When orthorhombic WTi (space group Cmmm) is calculated with r2SCAN meta-GGA, the volume of the unit cell is 64.02 Å³ and the number of atoms in the cell is 4. When orthorhombic TiCaO3 is calculated with r2SCANh, the volume of the unit cell (Z = 4) is 221.2 Å³ and the volume per atom is 11.06 Å³. When stannite HgCu2SiTe4 (space group I-42m) is calculated with PET-OMAD-S (machine-learned potential), the volume of the unit cell is 440.2 Å³ and the number of atoms in the cell is 16. We ran DFT (PBEsol) on trigonal AlIn2Sb3 (space group P3m1) and found that its volume of the unit cell is 196.5 Å³ and its number of formula units Z is 1. We ran MACE-MPA-0 (machine-learned potential) on monoclinic PbCr (space group P21) (remark: doubtful) and found that its volume of the unit cell (8 atoms) is 176.0 Å³. We ran r2SCAN meta-GGA on monoclinic V2GeAs3 (space group C2/m) and found that its volume of the unit cell (24 atoms) is 386.4 Å³. When Sc6IrCo5 (space group Cmmm) is calculated with SevenNet-0 (machine-learned potential), the volume of the unit cell is 373.9 Å³, the number of atoms in the cell is 24 and the volume per atom is 15.58 Å³. We ran GFN1-xTB (tight binding) on orthorhombic Ga2SnO4 (space group Ama2) (remark: doubtful: it relaxed to a cell whose proportions differ from the given one's by over 8%) and found that its volume of the unit cell is 366.4 Å³ and its number of formula units Z is 4. When rhombohedral Sn2AsI (space group R-3m) is calculated with PET-OMat-S (machine-learned potential), the volume of the unit cell (hexagonal axes) is 379.1 Å³ and the number of formula units Z is 3. We ran r2SCAN+D3(BJ) on tetragonal ScLiO2 (space group I-42d) and found that its volume of the unit cell (16 atoms) is 194.1 Å³. When rhombohedral B5N2P2Sb (space group R3m) is calculated with r2SCAN+SOC, the volume of the unit cell (hexagonal axes) is 317.1 Å³ and the number of formula units Z is 3. When cubic Mg4Te3O (space group P-43m) is calculated with OFR2, the volume of the unit cell (Z = 1) is 205.5 Å³.